DFT results

Ca2Ir4InGe3 in P-4m2 by MACE-MPA-0 (machine-learned potential) -> unit cell volume 190.6 Å³, number of formula units Z 1
MnFe4Co2Pd in P42/mmc by PBEsol -> unit cell volume 187.4 Å³, number of formula units Z 2
TmAu2 intermetallic in I4/mmm by r2SCAN+D4 -> unit cell volume 118.7 Å³, number of atoms in the cell 6, volume per atom 19.79 Å³
GaB2P3 in Imm2 by PBEsol -> unit cell volume (Z = 2) 167.7 Å³, volume per atom 13.98 Å³
Rh2TiSn in I4/mmm by BLYP -> unit cell volume 132.9 Å³, number of formula units Z 2, volume per atom 16.61 Å³
niobium tungsten titanium oxide (NbWTi2O8) in C222 by r2SCAN -> unit cell volume (Z = 2) 273.2 Å³, volume per atom 11.38 Å³
ordered W0.75Mo0.25Se2 in P-6m2 by vdW-DF-cx -> unit cell volume (12 atoms) 241.8 Å³
Zn8Fe4SbO4(PO4)7 in P1 by r2SCAN+U -> unit cell volume 644.8 Å³, number of atoms in the cell 52, volume per atom 12.40 Å³
Hf10NiPd intermetallic in C2/m by PBEsol -> unit cell volume (24 atoms) 474.2 Å³, volume per atom 19.76 Å³
C14H12N2NiO4 in P2_1/c by r2SCAN+rVV10 -> unit cell volume 605.9 Å³, number of atoms in the cell 66
WSeTe in P3m1 by r2SCAN+rVV10 -> unit cell volume 210.4 Å³, number of atoms in the cell 9
potassium copper telluride (K2Cu5Te5) in Cmcm by r2SCAN -> unit cell volume 1242 Å³, number of atoms in the cell 48
lanthanum gallium selenide (La2GaSe) in Cmcm by r2SCAN -> unit cell volume (16 atoms) 458.9 Å³
NiCuAl4 in Cmmm by PBEsol -> unit cell volume 184.9 Å³, number of atoms in the cell 12
Nb4Cr3Cu3 intermetallic in P-3m1 by r2SCAN -> unit cell volume 1178 Å³, number of formula units Z 8
CuFeBr2I2 in P1 by r2SCAN -> unit cell volume 201.9 Å³, number of formula units Z 1